Calculations on KIn4 (space group I4/mmm) with r2SCAN yield a bulk modulus K of 32 GPa. With r2SCAN, we obtain for anatase TiO2 (space group I41/amd) a S11 + S12 at 0 K of 3.42 1/TPa, an elastic compliance S13 at 0 K of -2.46 1/TPa and an elastic compliance S33 at 0 K of 8.36 1/TPa. With r2SCAN, we obtain for LaYMn2Si4 (space group Pm) an elastic shear modulus of 65.0 GPa, a tensile modulus of 157 GPa, a Poisson ratio (ν) of 0.21, a ρ_calc of 5.06 g/cm³, a bulk modulus of elasticity of 90.4 GPa and an elastic anisotropy index Aᵁ of 0.30. Calculations on a Gd substitutional on Cu in monoclinic Cu2GeS3 (site 4a at 0 0.08 0, in the growth that favours it most) with r²SCAN with HSE06 band edges (remark: further charges may be stable) yield an E_form (EF at midgap) of 2.76 eV. With HSE06, we obtain for Ag2GaAlS4 (space group I-4) a computed band-gap energy of 2.70 eV. Calculations on Fr2AgInF6 (space group Fm-3m) with r2SCAN yield a distance to the convex hull of 0.0 meV/atom, a ρ_calc of 6.81 g/cm³ and a formation energy with SOC of -2.603 eV/atom. With HSE06, we obtain for Ca5Te4S (space group Immm) a computed lowest direct bandgap of 2.47 eV, a computed energy gap including spin-orbit interaction of 2.00 eV and a computed lowest direct energy gap with spin–orbit effects of 2.26 eV. Calculations on a Cl substitutional on O in In3(PO4)2 (space group I-43d) (site 48e at 0.04 0.38 0.13) with DD-RSH-CAM yield an E(+/-) - E_VBM of 3.72 eV and an E_CBM - E(+/-) of 1.98 eV.